{"compound": "Cs8Ta6O19", "space_group": "I4/m", "system": "at 600 K", "method": "r²SCAN", "cubic forces at classical thermal displacements percent of harmonic": 23, "four phonon percent of heat carrying phonons scattering": 19, "tunnelling percent of conductivity": 59}
{"compound": "tetragonal perovskite CsSrCl3", "method": "r²SCAN+rVV10", "electrons per atom (filled shells, Cs 5p)": 6.0, "band centre from the valence band top (filled shells, Cs 5p) [eV]": -5.77, "electrons per atom (filled shells, Cl 3p)": 5.8, "band centre from the valence band top (filled shells, Cl 3p) [eV]": -0.68}
{"compound": "monoclinic Ag4ICl8", "space_group": "C2/m", "method": "r²SCAN+rVV10", "states at the Fermi level per eV per atom of its element (Ag 4d)": 0.55, "states at the Fermi level per eV per atom of its element (I 5p)": 0.015, "states at the Fermi level per eV per atom of its element (Cl 3p)": 0.35}
{"compound": "tetragonal BaNd2CoS5", "space_group": "I4/mcm", "method": "r²SCAN", "band centre from the valence band top (filled shells, S 3p) [eV]": -2.48}
{"compound": "trigonal SrYIrO6", "space_group": "P-31c", "method": "r²SCAN", "bulk over shear modulus": 2.26, "longitudinal sound speed [km/s]": 4.85, "transverse sound speed [km/s]": 2.56, "mean sound speed [km/s]": 2.86, "Debye temperature [K]": 345, "minimum lattice thermal conductivity [W/(m K)]": 0.91}
{"compound": "orthorhombic Mg3(BO3)2", "space_group": "Pnnm", "system": "N substituting for O (NO), 4g (0.25, 0.68, 0)", "method": "r²SCAN with HSE06 band edges", "unpaired electrons (charge 0)": 1, "unpaired electrons (charge -1)": 0.00}
{"compound": "tetragonal NaInTe2", "space_group": "I-42d", "method": "PBEsol", "remark": "doubtful", "mean electronic relative permittivity": 6.413, "long-wavelength refractive index (mean over directions)": 2.532}
{"compound": "triclinic Cs2Mo4O13", "space_group": "P-1", "method": "HSE06", "calculated least direct gap [eV]": 4.62, "calculated band gap with spin-orbit coupling [eV]": 4.61}
{"compound": "MgSiO3 post-perovskite", "system": "hole transport", "method": "r²SCAN + SOC", "Seebeck coefficient at 600 K (doping 1e+18 per cm³) [μV/K]": 868, "Seebeck coefficient at 600 K (doping 1e+19 per cm³) [μV/K]": 670, "Seebeck coefficient at 600 K (doping 1e+20 per cm³) [μV/K]": 472, "Seebeck coefficient at 600 K (doping 1e+21 per cm³) [μV/K]": 278}
{"compound": "Zn2SiO4-III", "space_group": "Pnma", "system": "N substituting for O (NO), on the 4c site with fractional coordinates (0.06, 0.25, 0.24)", "method": "r²SCAN with HSE06 band edges", "zero phonon line (hole capture at charge -1) [eV]": 3.04, "relaxation energy (hole capture at charge -1) [eV]": 0.92, "mean phonon energy (hole capture at charge -1) [meV]": 78, "lower bound on the Huang Rhys factor (hole capture at charge -1)": 11.8, "classical barrier to nonradiative capture (hole capture at charge -1) [eV]": 1.23, "emission peak if radiative (hole capture at charge -1) [eV]": 2.12}
{"compound": "triclinic Ni2Mn3Cr(PO4)6", "space_group": "P1", "method": "HSE06", "sizes of the largest moments within atomic spheres (Mn) [μB]": 3.28, "sizes of the largest moments within atomic spheres (Cr) [μB]": 2.41, "sizes of the largest moments within atomic spheres (Ni) [μB]": 1.76}
{"compound": "monoclinic CaCuSi2", "space_group": "P21/m", "method": "r²SCAN", "interband ε2 (3 eV)": 17, "interband ε2 (5 eV)": 8.3}
{"compound": "monoclinic CoCr2Se4", "space_group": "C2/m", "system": "temp. 600 K", "method": "r²SCAN", "lattice thermal conductivity [W/(m K)]": 1.7, "isotopically pure lattice thermal conductivity [W/(m K)]": 1.7, "lattice thermal conductivity in 100 nm grains [W/(m K)]": 1.5, "lattice thermal diffusivity [mm²/s]": 0.79, "isochoric heat capacity [MJ/(m³ K)]": 2.15, "heat capacity weighted anharmonic linewidth percent of frequency": 4.5}
{"compound": "Zn2Ta2VO8", "space_group": "C2/c", "method": "r²SCAN+U", "shear modulus [GPa]": 54.1, "Young's modulus [GPa]": 145, "Poisson ratio": 0.34, "density [g/cm³]": 7.55, "hydrostatic bulk modulus [GPa]": 146, "universal anisotropy index": 0.63}
{"compound": "orthorhombic Sr2ZrSnO6", "space_group": "Pmm2", "method": "SevenNet-l3i5 (machine-learned potential)", "volume [Å³ per atom]": 14.3}
{"compound": "tetragonal CrGaAl2", "space_group": "I4/mmm", "method": "LDA", "density of states within about 0.4 eV of the Fermi level [states/eV per atom]": 0.377, "largest spin moment on one atom [μB]": 1.672}
{"compound": "Ti2Pd5", "space_group": "C2/c", "method": "r²SCAN", "field gradient Vzz (Ti) [×10²¹ V/m²]": 0.71, "field gradient's asymmetry (Ti)": 0.90, "quadrupole coupling size (Ti) [MHz]": 4.23, "highest NQR line (Ti) [MHz]": 0.828}
{"compound": "tetragonal Co3GeTe4", "space_group": "I-42m", "system": "without spin polarization", "method": "PBEsol", "density of states within about 0.4 eV of the Fermi level [states/eV per atom]": 1.054, "energy relative to the ferromagnetic start [meV per Co atom]": 6.83}
{"compound": "monoclinic AmS2", "space_group": "P21/c", "method": "r²SCAN", "calculated band gap with spin-orbit coupling [eV]": 0.00}
{"compound": "MnAuBr6", "space_group": "C2/m", "method": "HSE06", "calculated least direct gap [eV]": 1.41, "calculated band gap with spin-orbit coupling [eV]": 1.20}
{"compound": "KAgGa2S4", "space_group": "I-42m", "method": "r²SCAN", "remark": "without LO-TO splitting", "highest zone-center phonon [cm⁻¹]": 350}
{"compound": "monoclinic LaScSnO5", "space_group": "P21/c", "method": "r²SCAN+rVV10", "density [g/cm³]": 6.17, "cohesive energy [eV/atom]": 6.44}
{"compound": "trigonal CrMnAs2", "space_group": "P-3m1", "method": "r²SCAN", "reflectance (450 nm) [%]": 43, "reflectance (550 nm) [%]": 45, "reflectance (633 nm) [%]": 46, "reflectance (650 nm) [%]": 46}
{"compound": "monoclinic Sc4Zr2In3N3", "space_group": "C2/c", "method": "r²SCAN", "states at the Fermi level per eV per atom of its element (Sc 3d)": 0.48, "states at the Fermi level per eV per atom of its element (Zr 4d)": 0.70, "states at the Fermi level per eV per atom of its element (In 5s)": 0.038, "states at the Fermi level per eV per atom of its element (In 5p)": 0.20, "states at the Fermi level per eV per atom of its element (N 2p)": 0.044}